Calculated properties

B1 CaSe by optB88-vdW => cell volume V 209.3 Å³, number of formula units Z 4
Cs₄CrSe₃S in Cm, no. 8 by hybrid DFT (HSE06) => cell volume V (Z = 2) 731.6 Å³, volume per atom 40.64 Å³
LaRh₂Sn in P6₃/mmc, no. 194 by DFT (r2SCAN) => cell volume V 169.1 Å³, number of atoms in the cell 8
InBiS₂ in C2/m, no. 12 by DFT (PBEsol) => cell volume V (16 atoms) 403.6 Å³, volume per atom 25.23 Å³
IrB in P4/nmm, no. 129 by HSEsol => cell volume V 41.49 Å³, number of atoms in the cell 4
CdFeSe₂ in Cm, no. 8 by DFT (PBEsol) => cell volume V 193.4 Å³, number of formula units Z 2
Rb3WF7 in P4/mbm by r2SCAN+U => cell volume V (22 atoms) 403.9 Å³, volume per atom 18.36 Å³
Sb₄TeSe₃Cl₄ in P3m1, no. 156 by rVV10 => cell volume V (12 atoms) 353.8 Å³
SrZr(BO₃)₂ in P-31c, no. 163 by DFT (r2SCAN) => cell volume V (Z = 2) 246.0 Å³
MoH₂Br₈ in C2/m, no. 12 by r2SCAN+rVV10 => cell volume V 579.9 Å³, number of formula units Z 2, volume per atom 26.36 Å³
Sr₄Ni₄Sn₂SiGe₅ in Cm, no. 8 by DFT (r2SCAN) => cell volume V 662.5 Å³, number of formula units Z 2
Ta3Nb in Fm-3m by DFT (PBE) => cell volume V 291.7 Å³, number of formula units Z 4
BaSrPb₂O₆ in P4/mmm, no. 123 by MACE-MPA-0 (machine-learned potential) => cell volume V 161.0 Å³, number of formula units Z 1, volume per atom 16.10 Å³
Hf₂WPd in Cmmm, no. 65 by DFT (PBEsol) => cell volume V 142.0 Å³, number of atoms in the cell 8
Mn8Sn in I4/mmm by hybrid DFT (HSE06) => cell volume V 203.4 Å³, number of formula units Z 2, volume per atom 11.30 Å³
Sr₂PbSnO in P4/mmm, no. 123 by SOGGA11-X => cell volume V 132.9 Å³, number of formula units Z 1
Ga₂AlN₃ in Cm, no. 8 by DFT (PBE) => cell volume V 273.2 Å³, number of atoms in the cell 24
NbMoSSe3 in P3m1 by rev-vdW-DF2 => cell volume V 122.9 Å³, number of atoms in the cell 6
ZnAl₂O₄ spinel by CHGNet 0.3.0 (machine-learned potential) => cell volume V (56 atoms) 546.5 Å³
Tl3BiPu2Se6 in C2/m by r2SCAN+rVV10 => cell volume V 715.7 Å³, number of atoms in the cell 24
Au7Co in Fm-3m by SevenNet-l3i5 (machine-learned potential) (remark: not the ground state) => cell volume V 553.4 Å³, number of formula units Z 4, volume per atom 17.29 Å³
lanarkite (Pb₂SO₅) by DFT (r2SCAN) => cell volume V (32 atoms) 501.5 Å³
Tl₃Cu₂Te₆ in I4/mmm, no. 139 by r2SCAN+rVV10 => cell volume V (22 atoms) 664.2 Å³
Fe₂PtNi₉ in P4/mmm, no. 123 by DFT (PBE) => cell volume V (12 atoms) 137.8 Å³, volume per atom 11.48 Å³